{"formula": "TaPt2", "sg": "#71", "xc": "WC", "remark": "doubtful: it includes the strain energy of another functional's geometry", "energy per atom referenced to the I4/mmm structure [meV/atom]": -15.54}